Computed values

GaPt2SiU (P4/nmm) was studied in DFT-r2SCAN, where its mass density equals 13.40 g/cm³, its energy of cohesion equals 5.77 eV atom⁻¹ and its total density of states (TDOS) at EF equals 0.852 per eV per atom.